## Ba2CePaP4 in P2/m
r2SCAN+rVV10 results
total spin moment per formula unit: 0.86 μB

## LiHf<sub>20</sub>Ag<sub>3</sub>Sn<sub>12</sub> in P-31m
DFT-r2SCAN results
net magnetic moment per formula unit: 0.00 μB

## Mn<sub>2</sub>PtZn in I4/mmm
DFT-r2SCAN results
net moment per formula unit: 0.00 μB

## HfZrNi<sub>6</sub> in P6<sub>3</sub>/mmc
DFT-PBEsol results
net moment: 0.00 μB per formula unit

## CoNiRhPt in I-4m2
DFT-r2SCAN results
total magnetic moment: 4.5 μB/formula unit

## Ba<sub>2</sub>ZnAs<sub>2</sub> in Ibam
r2SCAN+rVV10 results
net moment per formula unit: 0.00 μB

## CsVBr3 in P63/mmc
r2SCAN+rVV10 results
remark: not the ground state
total spin moment: 3.0 μB/formula unit

## GdRu2Pb2 in I4/mmm
DFT-PBEsol results
remark: another spin order may be lower
magnetic moment: 7.00 μB per formula unit

## Gd<sub>6</sub>Hf<sub>3</sub>W<sub>4</sub>Fe in P6<sub>3</sub>/mmc
PBE+U results
remark: another spin order may be lower
net magnetic moment: 43.76 μB/formula unit

## orthorhombic La<sub>4</sub>Ni<sub>3</sub>O<sub>10</sub> in Cmce
DFT-HSE06 results
total magnetic moment: 4.00 μB/formula unit

## Cs<sub>2</sub>PtPa<sub>3</sub>O<sub>12</sub> in R-3m
DFT-r2SCAN results
net magnetic moment: 0.00 μB/formula unit

## BaCrMoTe<sub>4</sub> in Pnma
DFT-r2SCAN results
total spin moment: 6.00 μB/formula unit

## Yb<sub>2</sub>RuH<sub>6</sub> in Fm-3m
r2SCAN+rVV10 results
magnetic moment: 0.00 μB per formula unit

## TmAuAl<sub>4</sub>Ge<sub>2</sub> in R-3m
DFT-r2SCAN results
remark: 4f moments left out
net magnetic moment: 0.00 μB/formula unit

## HfCo<sub>2</sub>Au in P4/mmm
r2SCAN+SOC results
magnetic moment: 0.92 μB per formula unit

## Cs<sub>2</sub>BeF<sub>4</sub> in Fd-3m
DFT-PBE results
total spin moment: 0.00 μB/formula unit

## Sc<sub>2</sub>TiInO in P4/mmm
WC results
magnetic moment: 0.49 μB per formula unit

## NiAgCo<sub>2</sub> in P4/mmm
DFT-PBE results
remark: another spin order may be lower
magnetic moment: 4.07 μB/formula unit

## BaMn2As2 in I4/mmm
revTPSS results
net magnetic moment per formula unit: 0.00 μB

## Sr2FeWO6 in P21/c
r2SCAN+U results
net magnetic moment: 0.00 μB per formula unit

## CaSn3 in Pm-3m
DFT (LDA) results
magnetic moment: 0.00 μB per formula unit

## Mn3Al9Ge in P63/mmc
DFT-r2SCAN results
remark: the magnetic order is undecided
net magnetic moment per formula unit: 0.00 μB

## Ca(BrO<sub>3</sub>)<sub>2</sub> in P-3
r2SCAN+rVV10 results
total spin moment: 0.00 μB/formula unit

## La<sub>4</sub>Ti<sub>5</sub>Si<sub>4</sub>O<sub>22</sub> in C2/m
DFT-r2SCAN results
remark: the magnetic order is undecided
net magnetic moment per formula unit: 0.00 μB

## LiNO3 in P4_332, #212
r2SCAN+rVV10 results
magnetic moment per formula unit: 0.00 μB

## SrNiSn<sub>4</sub> in Cmcm
DFT-r2SCAN results
total magnetic moment: 0.00 μB per formula unit

## Ce<sub>5</sub>Si<sub>3</sub> in P6<sub>3</sub>/mcm
r2SCAN+rVV10 results
net moment per formula unit: 7.72 μB

## Sr<sub>2</sub>IrRuFe<sub>2</sub>Si<sub>4</sub> in C222
HSEsol results
remark: another spin order may be lower
net magnetic moment: 3.27 μB/formula unit

## Pd<sub>5</sub>Si in C2/m
DFT-PBEsol results
magnetic moment: 0.00 μB/formula unit

## Sc<sub>2</sub>ZnSi<sub>2</sub> in C2/m
DFT-r2SCAN results
net moment per formula unit: 0.00 μB

## KV<sub>6</sub>S<sub>8</sub> in P-3
DFT-r2SCAN results
net moment per formula unit: 0.00 μB

## Na25Bi3O18 in P-3
r2SCAN+rVV10 results
net moment: 0.00 μB/formula unit